MgMnTeO6 [P-31c], at 300 K | r2SCAN+U | median speed (heat carriers along the worst direction): 2.3 km/s | median lifetime (heat carriers along the worst direction): 14 ps
monoclinic KGW, T/K = 300 | r²SCAN | median speed (heat carriers along the best direction): 1.8 km/s | median lifetime (heat carriers along the best direction): 3.0 ps
Ba2VO(PO4)2 [C2/c], at 300 K | r2SCAN+U | median speed (heat carriers along the best direction): 1.9 km/s | median lifetime (heat carriers along the best direction): 1.2 ps
Ca2Pt3O8 [No. 12], T/K = 300 | r²SCAN | median speed (heat carriers along the worst direction): 1.7 km/s | median lifetime (heat carriers along the worst direction): 42 ps
SrBi2Te4 [No. 166], T/K = 300 | r2SCAN+rVV10 | median speed (heat carriers along the best direction): 0.98 km/s | median lifetime (heat carriers along the best direction): 20 ps
CrSeS [No. 186], T/K = 300 | r2SCAN+rVV10 | median speed (heat carriers along the worst direction): 1.4 km/s | median lifetime (heat carriers along the worst direction): 60 ps
BaGeSiS4 [No. 11], T/K = 600 | r2SCAN+rVV10 | median speed (heat carriers along the best direction): 1.8 km/s | median lifetime (heat carriers along the best direction): 4.2 ps
SrCo2O4 [No. 11], T/K = 600 | r2SCAN+U | median speed (heat carriers along the best direction): 3.2 km/s | median lifetime (heat carriers along the best direction): 3.4 ps
K2NaAlAs2 [No. 72], T/K = 300 | r2SCAN+rVV10 | median speed (heat carriers along the worst direction): 1.4 km/s | median lifetime (heat carriers along the worst direction): 9.3 ps
MnVSbO6 [Pbcn], at 300 K | r2SCAN+U | median speed (heat carriers along the worst direction): 3.1 km/s | median lifetime (heat carriers along the worst direction): 24 ps
O3-NaScO2, T/K = 600 | r²SCAN | median speed (heat carriers along the best direction): 3.3 km/s | median lifetime (heat carriers along the best direction): 1.1 ps